indium phosphide/In$_{0.625}$Al$_{0.375}$As on a (001) In$_{0.625}$Al$_{0.375}$As substrate; HSE06 + spin-orbit coupling; conduction band step from the first layer to the second layer 0.042 eV; valence band step from the second layer to the first layer -0.217 eV; calculated energy gap of the first layer 1.308 eV; calculated energy gap of the second layer 1.133 eV
WMo2Te2Se4 (space group P3m1); r2SCAN + spin-orbit coupling; r²SCAN energy gap with spin-orbit interaction 0.55 eV
Y4CuSe3 (space group Cmmm); r2SCAN; yttrium 4d density of states at the Fermi energy per eV per yttrium atom 0.93; copper 3d density of states at the Fermi energy per eV per copper atom 0.081; selenium 4p density of states at the Fermi energy per eV per selenium atom 0.10
ordered TlIn$_{0.5}$Al$_{0.5}$Se$_{2}$ (space group #5); r2SCAN+rVV10; first-neighbor distance r(Al–Se) 2.39 angstrom; first-neighbor distance r(In–Se) 2.59 angstrom; first-neighbor distance r(Tl–Se) 3.15 angstrom
Ca$_{3}$Hf$_{2}$O$_{7}$ (space group #139); r2SCAN; CBM effective mass 0.53 mₑ
Te2SO7 (space group Pmn21), holes; r2SCAN + spin-orbit coupling; S at carrier concentration 1e+18 cm⁻³ and T = 900 K 774 μV/K; S at carrier concentration 1e+19 cm⁻³ and T = 900 K 576 μV/K; S at carrier concentration 1e+20 cm⁻³ and T = 900 K 378 μV/K; S at carrier concentration 1e+21 cm⁻³ and T = 900 K 183 μV/K
Al$_{5}$BaInSr$_{4}$ (space group #187); r2SCAN; magnetic moment on the barium atom 0.03 μB; magnetic moment on the indium atom 0.10 μB
CuIrNi$_{4}$ (space group #12); r2SCAN; Ir-projected spin moment magnitude from a calculation with spin-orbit coupling 0.58 μB; total spin magnetic moment with spin-orbit coupling 3.14 μB per formula unit
MnPd12Sb3 (space group P4/mmm); r2SCAN; mean Bader charge on manganese atoms 0.94 e; mean Bader charge on palladium atoms -0.24 e; mean Bader charge on antimony atoms 0.66 e
GaMn$_{2}$Ni$_{3}$ (space group #164), double counting: fixed, bands: r2scan, kelvin: 600; r2SCAN+DMFT at 600 K with a fixed double counting; percentage of magnetic-ion-derived states at the poorer edge of the DMFT gap E$_{g}$, reported as 0 if E$_{g}$ is zero or set by a wide band 0.00 %; DMFT average long-lived local moment per Mn atom 3.52 μB
ScRuIr5SnB (space group Imm2), (101) surface; r2SCAN; surface energy per unit area 2.2 J/m2
ferroelectric orthorhombic zirconium oxide, Au at the Zr position ($\mathrm{Au_{Zr}}$); r2SCAN with HSE06 band edges; trap level E$_{t}$ − E$_{v}$ (+/0) 1.41 eV; donor ionization energy (+/0) 4.09 eV; acceptor ionization energy (0/-) 1.59 eV; trap depth E$_{c}$ − E$_{t}$ (0/-) 3.91 eV; trap level E$_{t}$ − E$_{v}$ (-/2-) 2.98 eV; trap depth E$_{c}$ − E$_{t}$ (-/2-) 2.51 eV
Pt$_{7}$Sc (space group #225), neutral Sc antisite on the Pt site ($\mathrm{Sc_{Pt}}$) (next to 12 Pt), Sc-rich limit, 32-atom supercell; AM05 (remark: doubtful: it includes the strain energy of another functional's geometry); ΔE$_{f}$ -4.4 eV
Al4SiO8 (space group C2/m); r2SCAN; max. phonon frequency 994 cm^-1; highest long-wavelength LO phonon frequency ω$_{LO}$ 994 cm^-1; ⟨ω$_{ph}$⟩ 515 cm^-1; Θ$_{D}$ from the first moment of the phonon DOS 988 K; largest phonon band gap 0 cm^-1; E$_{ZPE}$ 95.8 meV atom⁻¹
Se$_{2}$Te (space group #5); r2SCAN+rVV10; B/G ratio 1.65; longitudinal wave velocity 2.70 km/s; transverse sound velocity 1.56 km/s; average speed of sound 1.73 km/s; T$_{Debye}$ 168 K; minimum phonon thermal conductivity 0.34 W/(m·K)
zinc indium telluride (001) [I$\bar{4}$] with a copper aluminum ditelluride (001) [I$\bar{4}$2d] overlayer, lattice match 3; r2SCAN+rVV10; work of separation per unit area 0.457 J/m2; minimum distance across the interface d$_{min}$ 2.78 angstrom; interface dipole 0.666 eV
Cu$_{11}$Sb$_{3}$ (space group #38); r2SCAN; DOS(E$_{F}$) 0.21 per eV per atom
1L-arsenene/1L-antimony telluride; r2SCAN+rVV10 with HSE06 band edges; conduction band step from the bottom layer to the top layer 0.936 eV
Hf$_{3}$O$_{12}$Y$_{4}$ (space group #2); r2SCAN shifted to the HSE06 gap; direct absorption onset at α = 1 μm⁻¹ 6.20 eV; calculated absorption onset relative to the band gap 0.08 eV; direct absorption onset at α = 10 μm⁻¹ 6.73 eV; direct absorption coefficient at 589 nm 0.00 per μm; maximum theoretical PV efficiency for a 0.5-micrometer-thick absorber (direct absorption only) 0.0 %
C$_{14}$H$_{10}$Br$_{2}$CuN$_{4}$ (space group #14); r2SCAN+rVV10; 3d orbital population per Cu atom (occupied states) 9.4; barycentre of the filled part of the Cu 3d band referenced to the valence band edge E$_{v}$ -2.35 eV; 2p orbital population per C atom (occupied states) 2.6; barycentre of the filled part of the C 2p band referenced to the valence band edge E$_{v}$ -5.49 eV; 2p orbital population per N atom (occupied states) 3.0; barycentre of the filled part of the N 2p band referenced to the valence band edge E$_{v}$ -4.75 eV
(C$_{10}$H$_{6}$)(C$_{8}$H$_{4}$N$_{2}$) (space group #2); r2SCAN+rVV10 shifted to the HSE06 gap; direct absorption onset at α = 1 μm⁻¹ 3.46 eV; calculated absorption onset relative to the band gap 0.03 eV; direct absorption onset at α = 10 μm⁻¹ 3.58 eV; direct absorption coefficient at 589 nm 0.00 per μm; maximum theoretical PV efficiency for a 0.5-micrometer-thick absorber (direct absorption only) 1.1 %
FeAsS (space group P21/c), interstitial H, in the growth that favours it most; r2SCAN with HSE06 band edges; formation energy ΔE$_{f}$ with the Fermi level at the center of the bandgap 1.48 eV
CoCr$_{2}$ (space group #227); optPBE-vdW; volume per atom 12 A^3/atom
NbRh5Zn2 (space group I4/mmm); r2SCAN; B$_{0}$ 227 GPa
Fe$_{2}$V (space group #139); r2SCAN; average interband dielectric loss factor ε″ over the 800–2500 nm band 31
ZrVIr (space group Imma); BEEF-vdW (remark: doubtful: it includes the strain energy of another functional's geometry); formation energy from the elements -0.7 eV/atom
NdRhIn5 (space group P4/mmm); r2SCAN; unscreened Drude plasma energy 4.88 eV; minimum Drude plasma frequency over polarization directions 4.14 eV; lowest plasmon energy ħω_pl 12.28 eV; solar energy absorption of an opaque layer 40 %; visible transmittance T$_{vis}$ at a film thickness of 10 nm 17 %; width of the photon-energy range with hyperbolic dispersion 0.00 eV
TiO(SO$_{4}$) (titanium(IV) oxysulfate) (space group #62); r2SCAN+rVV10; crystallographic density D$_{x}$ 2.79 g/cm^3; energy relative to competing phases 21 meV atom⁻¹; energy of cohesion 5.42 eV/atom; vs experiment: TiO(SO4) (orthorhombic, Pmn21): density 2.96 g/cm³
CuNbPd$_{2}$ (space group #139); r2SCAN; first-neighbor distance r(Nb–Cu) 2.74 angstrom; Pd–Pd nearest-neighbor distance 2.74 angstrom
GdIr2Si2 (space group P4/nmm); r2SCAN; V$_{zz}$(Gd) 7.50 ×10²¹ V/m²; EFG asymmetry (Gd) 0.00; magnitude of the Gd quadrupole coupling constant 230 MHz; highest NQR transition frequency for Gd 115 MHz
LaRhTeO6 (space group P-31c), electrons; r2SCAN + spin-orbit coupling; S at carrier concentration 1e+18 cm⁻³ and T = 900 K -820 μV/K; S at carrier concentration 1e+19 cm⁻³ and T = 900 K -622 μV/K; S at carrier concentration 1e+20 cm⁻³ and T = 900 K -423 μV/K; S at carrier concentration 1e+21 cm⁻³ and T = 900 K -223 μV/K
4H-carborundum (space group #186), Cl at the C position ($\mathrm{Cl_{C}}$), 2b position, fractional coordinates 1/3, 2/3, 0.44; HSE06; no-phonon line energy for hole trapping by the defect in charge state +2 1.80 eV; E$_{rel}$ (h⁺ capture at q = +2) 0.44 eV; avg. phonon energy (h⁺ capture at q = +2) 71 meV; S (Huang–Rhys, lower bound) for h⁺ capture at q = +2 6.3; classical NMP hole-capture barrier (initial charge state +2) 1.04 eV; luminescence band maximum for radiative capture of a hole by the defect with charge +2 1.36 eV